Calculated properties

- R-3m Y2C(10-14)/P21 HfZrO4(001) [ferroelectric hafnia (100)] stack: r²SCAN+rVV10 shortest interatomic distance across the interface 2.23 Å, interface dipole Δ -1.22 eV
- Fm-3m Cu(111)/R-3m GeSb2Te4(0001) stack: r²SCAN+rVV10 shortest interatomic distance across the interface 2.69 Å
- P3221 SiO2(10-10)/Pca21 Bi2MoO6(120) stack: r²SCAN+rVV10 shortest interatomic distance across the interface 1.63 Å
- I-4 Zr3Te(110)/F-43m AlAs(110) stack: r²SCAN+rVV10 shortest interatomic distance across the interface 2.70 Å, interface dipole Δ -0.63 eV
- I4/mmm Pa(101)/Pnma PbBi2S4(100) stack: r²SCAN+rVV10 shortest interatomic distance across the interface 2.68 Å
- P3121 GeO2(10-10)/R-3m Al4C3(0001) stack: r²SCAN+rVV10 shortest interatomic distance across the interface 1.81 Å, interface dipole Δ 1.57 eV
- Fm-3m Ag(111) on Immm CsS(011): r²SCAN+rVV10 shortest interatomic distance across the interface 3.00 Å, interface dipole Δ 2.10 eV
- P63/mmc Be(0001)/R-3m Sb2Te2Se(0001) stack: r²SCAN+rVV10 shortest interatomic distance across the interface 2.99 Å, interface dipole Δ 0.713 eV
- I41/amd Mo2N(100)/Fd-3m LaNi2(111) stack: r²SCAN+rVV10 shortest interatomic distance across the interface 1.87 Å
- I4/mcm CuAl2(110)/P63mc CdSe(10-10) stack: r²SCAN+rVV10 shortest interatomic distance across the interface 2.50 Å, interface dipole Δ -0.103 eV
- P63/mmc Cr2AlC(0001)/R-3m YOF(0001) stack: r²SCAN+rVV10 shortest interatomic distance across the interface 2.17 Å, interface dipole Δ 1.65 eV
- Pm-3m RuAl(100)/Pnma Sb2Se3(100) stack: r²SCAN+rVV10 shortest interatomic distance across the interface 2.38 Å, interface dipole Δ 0.14 eV
- P63/mmc AuSn(10-11)/Pnma Pt2Ge3(100) stack: r²SCAN+rVV10 shortest interatomic distance across the interface 2.49 Å
- I41md NbAs(101)/I-4 BPO4(100) stack: r²SCAN+rVV10 shortest interatomic distance across the interface 2.16 Å, interface dipole Δ -0.71 eV
- P4/mmm TiAl(101)/Fm-3m CaSe(100) stack, lattice match 2: r²SCAN+rVV10 shortest interatomic distance across the interface 2.70 Å, interface dipole Δ 1.59 eV
- F-43m AlSb(110)/Im-3 CoSb3(110) stack: r²SCAN+rVV10 shortest interatomic distance across the interface 2.39 Å
- R-3m Pt3Te4(0001) on R-3m KLuS2(0001): r²SCAN+rVV10 shortest interatomic distance across the interface 3.58 Å, interface dipole Δ 2.86 eV
- Pnma PtSi(100) on R-3 CaSnO3(01-12): r²SCAN+rVV10 shortest interatomic distance across the interface 1.65 Å, interface dipole Δ 1.18 eV
- Fm-3m Ag(111) on P-43m Cu3TaS4(110): r²SCAN+rVV10 shortest interatomic distance across the interface 2.51 Å, interface dipole Δ 0.297 eV
- Pnma FeB(110) on I-4 ZnAl2Te4(100): r²SCAN+rVV10 shortest interatomic distance across the interface 2.11 Å, interface dipole Δ -0.20 eV
- Fm-3m PbS(100)/Fd-3m Si(100) stack: r²SCAN+rVV10 shortest interatomic distance across the interface 2.12 Å
- Pnma Ca2SiO4(010)/Cmc21 Bi2SiO5(100) stack: r²SCAN+rVV10 shortest interatomic distance across the interface 2.12 Å
- P42/mnm RuO2(100)/Fm-3m PbS(100) stack: r²SCAN+rVV10 shortest interatomic distance across the interface 2.49 Å, interface dipole Δ 1.27 eV
- I4/mmm TiH2(101) on I4/mmm Sr3Ti2O7(001): r²SCAN+rVV10 shortest interatomic distance across the interface 1.90 Å, interface dipole Δ 2.53 eV